{"compound": "HfTa2C3", "space_group": "Immm", "method": "HSE", "bulk modulus [GPa]": 318}
{"compound": "rhombohedral bismuth", "space_group": "R-3m, no. 166", "method": "DFT-LDA", "bulk modulus [GPa]": 44, "expt.": "bulk modulus = 31.3 GPa (cast)"}
{"compound": "gold rhodium telluride AuRhTe4", "space_group": "C2/m, no. 12", "method": "r²SCAN+rVV10", "bulk modulus [GPa]": 55}
{"compound": "Cs2Ag2Ni(SCN)6·2H2O", "space_group": "P2_1/c, no. 14", "method": "r²SCAN+rVV10", "bulk modulus [GPa]": 16}
{"compound": "intermetallic TiRh8", "space_group": "I4/mmm, no. 139", "method": "r²SCAN", "bulk modulus [GPa]": 265}
{"compound": "intermetallic BaAg4Al4", "space_group": "P4_2/nmc, no. 137", "method": "r²SCAN", "bulk modulus [GPa]": 71}
{"compound": "ordered Cs0.5K0.5LiS", "space_group": "P4mm, no. 99", "method": "MACE-MPA-0 (machine-learned potential)", "bulk modulus [GPa]": 24}
{"compound": "C11H4O3S2", "space_group": "P2_1, no. 4", "method": "r²SCAN+rVV10", "bulk modulus [GPa]": 15}